Formula & Space group & Method & Result \\
\hline
SnGe & F-43m & SCAN & cell volume (8 atoms) 230.6 Å³ \\
TaVCrC & P$\bar{3}$m1 & PET-OMat-S (machine-learned potential) & cell volume 101.4 Å³; number of atoms in the cell 8; volume per atom 12.68 Å³ \\
SrBeGe & P6$_3$/mmc & r2SCAN+rVV10 & cell volume 130.9 Å³; number of atoms in the cell 6; volume per atom 21.81 Å³ \\
GeSb$_2$Te$_4$ & I$\bar{4}$m2 & GGA-PBEsol & cell volume 430.4 Å³; number of formula units Z 2 \\
MgAlO(BO$_3$) & Pmc2$_1$ & r²SCAN & cell volume 246.4 Å³; number of formula units Z 4 \\
ScRh3 & Pm-3m & r2SCAN+rVV10 & cell volume 58.52 Å³; number of atoms in the cell 4 \\
LaZr3N4 & Pm-3m & r²SCAN & cell volume (Z = 1) 109.0 Å³ \\
CuInTc$_2$O$_6$ & R3 & r2SCAN+U & cell volume (hexagonal axes, 30 atoms) 336.6 Å³ \\